Q: What does r²SCAN with HSE06 band edges give for the point defect O_F in Ba2Ti4O9F2 in C2/m, monoclinic (remark: further charges may be stable)?
A: The ZPL of the conduction-band-to-defect transition (initial charge state 0) is 2.85 eV, the Franck–Condon relaxation energy on electron trapping by the 0 charge state is 1.34 eV, the mean phonon energy Eph for capture of an electron by the 0 charge state is 52 meV, the lower limit of the Huang-Rhys parameter for electron capture at q = 0 is 26.0, the classical barrier for electron capture by multiphonon emission at a center of charge 0 is 0.42 eV and the luminescence band maximum for radiative capture of an electron by the defect with charge 0 is 1.50 eV.

Q: What does r²SCAN+rVV10 give for Bi2Se3 in R-3c?
A: The E above hull is 76 meV atom⁻¹, the cohesive energy per atom is 3.00 eV/atom, the ρ is 7.03 g/cc and the formation energy E_f calculated with spin–orbit coupling (SOC) is -0.251 eV/atom.
When Bi2Se3 (R-3m) is measured, the cohesive energy is 2.62 eV per atom (heats of formation) and the formation enthalpy is -33.5 kcal/mol (298 K, high-temperature calorimetry). When Bi2Se3 (tetradymite, R-3m) is measured, the density is 7.51 g/cm³.

Task: estimate the r²SCAN+rVV10 result for RuWO4N in P-421m.
Answer: average volume per atom 11.1 Å³ per atom

Q: What does r²SCAN+rVV10 give for AuSn3Se2 in I4/mmm?
A: The DOS at EF with SOC is 0.28 per eV per atom.

Task: estimate the HSE06 result for Y3PtZn2 in P-3m1, trigonal.
Answer: computed band-gap energy 0.00 eV

Q: What does PBEsol give for Al2TeSe4 in I4/m, tetragonal (at 1.5 GPa)?
A: The wavenumber of the lowest-lying optical phonon at the Brillouin zone centre (negative if imaginary) is 95.40 cm⁻¹, the mean phonon thermal conductivity κph at a temperature of 300 K is 4.692 W/(m·K), the κ_lat ⊥ c at 300 K is 4.167 W/(m·K), the lattice thermal conductivity parallel to c (300 K) is 5.742 W/(m·K) and the mean phonon thermal conductivity κph at 300 K, excluding phonon-isotope scattering is 4.822 W/(m·K).

Q: What does r²SCAN with HSE06 band edges give for the point defect Ge_Sn in Ta2FePtSn2 in I-42d, tetragonal (in the growth that favours it most)?
A: The ΔEf(q = 0) with the Fermi energy at the VBM is 0.64 eV.

Task: estimate the r²SCAN+U result for MnSc2TeO8 in Cmmm, orthorhombic (at 600 K).
Answer: percentage ratio of third-order to harmonic forces under classical thermal sampling 19, percent 4-phonon contribution to τ⁻¹ of heat-carrying phonons 9 and off-diagonal contribution to lattice thermal conductivity in percent 7